formula	space group	method	cell volume (Z = 4) [Å³]
NaV2O4	No. 62	r²SCAN+U	283.6